DFT results

We ran MACE-MPA-0 (machine-learned potential) on tetragonal HfTi2Sb [P4/mmm, tetragonal] and found that its softest optical mode frequency at q = 0 (negative if unstable) is 97.17 cm^-1.
Measurements on NbN (cubic, Fm-3m) find a resistivity of 58 μΩ cm. Measurements on NbN (fcc, Fm-3m) find a resistivity of 78 μΩ cm. Measurements on NbN (phase not stated) find an electron–phonon coupling constant of 0.95 (femtosecond pump-probe reflectivity). When delta′-niobium(III) nitride [P63/mmc, hexagonal] is calculated with r2SCAN meta-GGA, the softest optical mode frequency at q = 0 (negative if unstable) is 176.9 cm^-1, the 300 K lattice-scattering resistivity in the basal plane is 19.58 μΩ cm, the phonon-limited resistivity along the c axis at room temperature is 15.41 μΩ cm, the e-ph coupling constant is 0.183 and the electron mean free path (EMFP) at room temperature is 15.50 nm.
When tetragonal AlWMo2 [P4/mmm, tetragonal] is calculated with DFT-LDA, the softest optical mode frequency at q = 0 (negative if unstable) is 136.3 cm^-1.
When tetragonal Ta2TiSi2 [P4/mbm, tetragonal] is calculated with PET-MAD-S 1.6 (machine-learned potential), the softest optical mode frequency at q = 0 (negative if unstable) is 107.8 cm^-1.
When orthorhombic Cu3Nb2 [Immm, orthorhombic] (lattice parameters set to Nb2Pd3 values) is calculated with r2SCAN meta-GGA, the softest optical mode frequency at q = 0 (negative if unstable) is 47.66 cm^-1.
When NaTaOCl4 [C2] (-0.8% biaxial strain in the (100) plane) is calculated with HSE06+D3(BJ) (remark: doubtful: the cell's symmetry or starting geometry may have kept it from a lower structure), the softest optical mode frequency at q = 0 (negative if unstable) is -47.00 cm^-1.
When cubic InCu4Au [F-43m, cubic] is calculated with DFT (PBEsol), the softest optical mode frequency at q = 0 (negative if unstable) is 70.83 cm^-1.
When L12 FeNi3 (biaxially strained by +2.4% in the (001) plane, cell otherwise fixed) is calculated with EAM (force field), the softest optical mode frequency at q = 0 (negative if unstable) is 176.0 cm^-1.
When ZrZnGa2 [P4/mmm] (at 1.5 GPa) is calculated with HISS, the softest optical mode frequency at q = 0 (negative if unstable) is 132.4 cm^-1.
We ran DFT (PBEsol) on tetragonal CoTa8Si3 [P422, tetragonal] and found that its softest optical mode frequency at q = 0 (negative if unstable) is 97.33 cm^-1.
When tetragonal Mg2Sr2SiGe [P4mm, tetragonal] is calculated with MACE-MPA-0 (machine-learned potential), the softest optical mode frequency at q = 0 (negative if unstable) is 83.49 cm^-1.
We ran MACE-MPA-0 (machine-learned potential) on trigonal Al2YInN4 [P3m1, trigonal] and found that its softest optical mode frequency at q = 0 (negative if unstable) is 51.48 cm^-1.
When cubic PtSc3O [Pm-3m, cubic] is calculated with DFT-LDA, the softest optical mode frequency at q = 0 (negative if unstable) is 95.45 cm^-1.
We ran PET-OMat-S (machine-learned potential) on tetragonal InTi2LaC [P4/mmm, tetragonal] (lattice parameters set to LaTi2AlC values) and found that its softest optical mode frequency at q = 0 (negative if unstable) is -27.59 cm^-1.
We ran r²SCAN+D3(BJ) on trigonal SnGaSe3 [P-31m, trigonal] (+0.75% equibiaxial strain in (0001)) and found that its softest optical mode frequency at q = 0 (negative if unstable) is 39.39 cm^-1.
When CdI2-type hafnium(IV) sulfide (pressure: 2 GPa) is calculated with r²SCAN+D3(BJ), the softest optical mode frequency at q = 0 (negative if unstable) is 166.4 cm^-1, the isotropic average of the lattice thermal conductivity tensor at room temperature is 15.75 W/(m K), the κ_ph(300 K) perpendicular to the c axis is 20.87 W/(m K), the κ_L along the c axis at room temperature is 5.519 W/(m K) and the κ_l,avg (300 K, no isotope scattering) is 15.91 W/(m K).
When Ni5In [P-62m] is calculated with DFT (PBEsol), the softest optical mode frequency at q = 0 (negative if unstable) is 132.2 cm^-1.
When tetragonal cadmium carbodiimide [I-42d, tetragonal] is calculated with PET-OMat-S (machine-learned potential), the softest optical mode frequency at q = 0 (negative if unstable) is 13.31 cm^-1.
When hexagonal argon [P63/mmc, hexagonal] (pressure: 3 GPa) is calculated with HSE06+D3 (remark: doubtful: two programs disagree under rVV10), the softest optical mode frequency at q = 0 (negative if unstable) is 53.11 cm^-1.
When orthorhombic Zn2HgS3 [Imm2, orthorhombic] is calculated with r2SCAN meta-GGA, the softest optical mode frequency at q = 0 (negative if unstable) is 39.30 cm^-1, the isotropic average of the lattice thermal conductivity tensor at room temperature is 3.739 W/(m K) and the κ_l,avg (300 K, no isotope scattering) is 3.804 W/(m K).
We ran HSE06 hybrid DFT on ω-columbium [P6/mmm, hexagonal] (+3% strain applied along the [1-100] axis) and found that its softest optical mode frequency at q = 0 (negative if unstable) is -160.7 cm^-1.
We ran DFT (PBEsol) on monoclinic K4H2ClBr [P2/m, monoclinic] (pressure: 2 GPa) and found that its softest optical mode frequency at q = 0 (negative if unstable) is 54.26 cm^-1, its mean electronic dielectric constant ε_∞ is 2.755 and its orientationally averaged refractive index in the long-wavelength limit is 1.660.
We ran r2SCAN meta-GGA on tetragonal lead(II) titanate (+3% shear deformation between [110] and [001]) and found that its softest optical mode frequency at q = 0 (negative if unstable) is 99.48 cm^-1.
When cubic AlNiSb [F-43m, cubic] is calculated with r2SCAN meta-GGA, the softest optical mode frequency at q = 0 (negative if unstable) is 206.1 cm^-1.
When trigonal Zn2CdBe3S6 [P3m1, trigonal] is calculated with r2SCAN meta-GGA, the softest optical mode frequency at q = 0 (negative if unstable) is 38.22 cm^-1, the isotropic average of the lattice thermal conductivity tensor at room temperature is 10.37 W/(m K), the κ_ph(300 K) perpendicular to the c axis is 13.37 W/(m K) and the κ_l,avg (300 K, no isotope scattering) is 10.82 W/(m K).
When hexagonal PdYAs [P-6m2, hexagonal] is calculated with PET-OMat-S (machine-learned potential), the softest optical mode frequency at q = 0 (negative if unstable) is 47.75 cm^-1.
When rhombohedral B5PAsSb3 [R3m, rhombohedral] is calculated with DFT (PBEsol), the softest optical mode frequency at q = 0 (negative if unstable) is 69.56 cm^-1.
When unstrained LaNbO4 (fergusonite, C2/c) is measured, the refractive index is 2.094 (single crystal, middle principal value). When m-lanthanum orthoniobate (+2.4% equibiaxial strain in (001)) is calculated with r2SCAN meta-GGA, the softest optical mode frequency at q = 0 (negative if unstable) is 83.99 cm^-1, the mean electronic dielectric constant ε_∞ is 4.294 and the orientationally averaged refractive index in the long-wavelength limit is 2.072.
We ran PET-MAD-S 1.6 (machine-learned potential) on cubic CdNa2F6 [Fm-3m, cubic] and found that its softest optical mode frequency at q = 0 (negative if unstable) is -126.6 cm^-1.
When orthorhombic AlBAsSb [Pmm2, orthorhombic] is calculated with r2SCAN meta-GGA, the softest optical mode frequency at q = 0 (negative if unstable) is 88.12 cm^-1, the isotropic average of the lattice thermal conductivity tensor at room temperature is 50.77 W/(m K) and the κ_l,avg (300 K, no isotope scattering) is 52.95 W/(m K).
When tetragonal AlGa2PAs2 [I-4m2, tetragonal] (+0.8% equibiaxial strain in (001)) is calculated with DFT (PBEsol), the softest optical mode frequency at q = 0 (negative if unstable) is 79.79 cm^-1, the isotropic average of the lattice thermal conductivity tensor at room temperature is 35.44 W/(m K), the κ_ph(300 K) perpendicular to the c axis is 39.58 W/(m K) and the κ_l,avg (300 K, no isotope scattering) is 36.23 W/(m K).
We ran EAM (force field) on monoclinic AuAgTa10 [C2/m, monoclinic] (remark: doubtful: it relaxed to a cell whose proportions differ from the given one's by over 8%) and found that its softest optical mode frequency at q = 0 (negative if unstable) is 57.60 cm^-1.